DFT results

- Fe2 Mo1 Rh5 (I4/mmm): r2SCAN meta-GGA volume of the unit cell 217.4 Å³, number of atoms in the cell 16
- Mg2Cd2ZnS5 (Imm2): DFT (PBEsol) volume of the unit cell 453.8 Å³, number of formula units Z 2
- Na1 Sb4 Te7 (P-3m1): r2SCAN+rVV10 volume of the unit cell 385.3 Å³, number of formula units Z 1, volume per atom 32.11 Å³
- Ir2TaGa (P4/mmm): r2SCAN meta-GGA volume of the unit cell (4 atoms) 59.16 Å³
- hexagonal MnPtGa (P6_3/mmc): DFT-LDA volume of the unit cell (6 atoms) 82.14 Å³
- In3GaN3Sb (Amm2): HSE06 hybrid DFT volume of the unit cell (16 atoms) 295.8 Å³
- Cd3ZnTe4 (Pm): DFT-LDA volume of the unit cell 254.3 Å³, number of formula units Z 1
- InScGe2O7 (C2/m): MACE-MPA-0 (machine-learned potential) volume of the unit cell (44 atoms) 579.7 Å³
- O4 Si1 Ti1 (P-42_1m): r2SCAN+D3(BJ)-ATM volume of the unit cell (Z = 2) 108.0 Å³
- Cr1 F8 Ti1 (P2_1): r2SCAN+U+rVV10 volume of the unit cell (Z = 2) 238.6 Å³
- Al2 B2 C1 Mn5 (R-3m): DFT (PBE) volume of the unit cell (hexagonal axes) 323.4 Å³, number of formula units Z 3
- CsGdCdSe3 (Cmcm): r2SCAN meta-GGA volume of the unit cell (Z = 4) 780.8 Å³
- Ba3 Ca1 S4 (P4/mmm): HSE06 hybrid DFT volume of the unit cell 245.8 Å³, number of formula units Z 1, volume per atom 30.73 Å³
- γ-GeSi2N4: r2SCAN meta-GGA volume of the unit cell (56 atoms) 491.1 Å³
- Co1 Cr3 (Pm-3n): r2SCAN meta-GGA volume of the unit cell 88.73 Å³, number of atoms in the cell 8, volume per atom 11.09 Å³
- Pd5 Se1 (C2/m): r2SCAN meta-GGA volume of the unit cell (12 atoms) 184.6 Å³